First-principles data

The (110) surface of Hf4ZrC2N3 [C2/m] (9.1 Å film) was studied in PBEsol, where its density of states within about 0.2 eV of the Fermi level equals 0.400 states/eV per atom.

Within r2SCAN+rVV10, Bi1 Sb2 [No. 12] is found to have a permittivity at 633 nm (ε1) of 24 and a permittivity at 633 nm (ε2) of 27.

Lu2 O5 Se2 Ti2 [No. 139] was studied in r2SCAN, where its distance to the next valence band equals 0.00 eV.

Ni replacing As in As3 Sb1 Se6 [No. 11] (site 2e at 0.59 0.25 0.63) was studied in r2SCAN+rVV10 with HSE06 band edges, where its zero phonon line (hole capture at charge -3) equals 0.65 eV, its relaxation energy (hole capture at charge -3) equals 0.33 eV, its mean phonon energy (hole capture at charge -3) equals 15 meV, its lower bound on the Huang Rhys factor (hole capture at charge -3) equals 21.5, its classical barrier to nonradiative capture (hole capture at charge -3) equals 0.07 eV and its emission peak if radiative (hole capture at charge -3) equals 0.31 eV.